DFT-r2SCAN run on ordered PbS0.375Se0.625 (C2/m) finished: volume of the conventional unit cell = 908.6 Å³, number of atoms in the cell = 32, volume per atom = 28.39 Å³
DFT-PBE run on In2GaAlN4 (P3m1) finished: volume of the conventional unit cell = 108.6 Å³, number of formula units Z = 1
r2SCAN+rVV10 run on Y4AgTe3 (Cmmm) finished: volume of the conventional unit cell (16 atoms) = 454.1 Å³
DFT-r2SCAN run on K14(Se3)(PO4)4 (P1) finished: volume of the conventional unit cell = 677.8 Å³, number of atoms in the cell = 37